Compound; Symmetry; Theory; Volume of the conventional unit cell (Z = 2) [Å³]
AlMg2LiSe4; I-4; DFT (PBEsol); 390.2